DFT results

DFT (PBEsol) gives K2SCl4I2 (I4/m, No. 87) a conventional cell volume (Z = 2) of 534.9 Å³.

DFT (r2SCAN) predicts that IrDyGe2 (Immm, No. 71) has a conventional cell volume of 603.5 Å³ and a number of atoms in the cell of 32.

DFT (r2SCAN) gives Sr3GeO5 (P4/ncc, No. 130) a conventional cell volume of 556.2 Å³, a number of atoms in the cell of 36 and a volume per atom of 15.45 Å³.

DFT (r2SCAN) predicts that Hg5Ta22Ti3 (P4, No. 75) has a conventional cell volume (60 atoms) of 1103 Å³ and a volume per atom of 18.38 Å³.

DFT (r2SCAN) gives B3AlAsSb3 (P3m1, No. 156) a conventional cell volume of 155.3 Å³ and a number of atoms in the cell of 8.

DFT (r2SCAN) predicts that ZrBe (Cmcm) has a conventional cell volume (Z = 4) of 130.1 Å³ and a volume per atom of 16.26 Å³.

PET-OMat-S (machine-learned potential) gives WSi3C4 (P-43m, No. 215) a conventional cell volume (Z = 1) of 90.55 Å³.

DFT (PBEsol) predicts that NbRu2PbO6 (P4/mmm, No. 123) has a conventional cell volume of 114.6 Å³ and a number of formula units Z of 1.

OFR2 predicts that osmium sesquisilicide (Pbcn, No. 60) has a conventional cell volume of 559.2 Å³ and a number of formula units Z of 8.

DFT (PBEsol) predicts that InGaAl3P5 (Imm2) has a conventional cell volume of 425.9 Å³ and a number of atoms in the cell of 20.

BEEF-vdW gives β-TiCu3 a conventional cell volume of 106.2 Å³, a number of formula units Z of 2 and a volume per atom of 13.28 Å³.

WC gives zinc blende mercury monoxide a conventional cell volume (8 atoms) of 139.2 Å³.

MACE-MPA-0 (machine-learned potential) predicts that GaAu3Zn3Sb (R3m, No. 160) has a conventional cell volume (hexagonal axes) of 455.5 Å³ and a number of formula units Z of 3.

DFT (LDA) gives Mg3CdTe2S2 (Cmm2) a conventional cell volume of 433.7 Å³ and a number of atoms in the cell of 16.

hybrid DFT (HSE06) predicts that TiCo2Si2 (I4/mmm, No. 139) has a conventional cell volume of 123.6 Å³, a number of atoms in the cell of 10 and a volume per atom of 12.36 Å³.

r2SCAN+rVV10 gives TiCu2Te3 (C2/m, No. 12) a conventional cell volume (Z = 4) of 555.6 Å³.

DFT (PBEsol) gives NiPrGe (I41md, No. 109) a conventional cell volume (Z = 4) of 238.9 Å³ and a volume per atom of 19.91 Å³.

DFT (PBEsol) predicts that Pb3Sn3Si2 (Pmm2, No. 25) has a conventional cell volume of 263.1 Å³, a number of atoms in the cell of 8 and a volume per atom of 32.89 Å³.

PET-OMAD-S (machine-learned potential) gives ordered Zr0.5Hf0.5Si (Pmmn, No. 59) a conventional cell volume (8 atoms) of 139.6 Å³.

rev-vdW-DF2 predicts that SnZr3Se2Te6 (P2/m, No. 10) has a conventional cell volume (12 atoms) of 356.4 Å³ and a volume per atom of 29.70 Å³.

PET-OMAD-S (machine-learned potential) gives HgPb2SSe2 (I4mm, No. 107) a conventional cell volume (12 atoms) of 307.5 Å³ and a volume per atom of 25.63 Å³.

DFT (PBE) gives WMoC2 (Imm2) a conventional cell volume of 83.54 Å³ and a number of formula units Z of 2.

DFT (PBEsol) predicts that CsTaF3 (Pm-3m) has a conventional cell volume of 80.78 Å³, a number of atoms in the cell of 5 and a volume per atom of 16.16 Å³.

DFT (r2SCAN) predicts that AuNbTiMn (Cmm2, No. 35) has a conventional cell volume of 132.1 Å³ and a number of formula units Z of 2.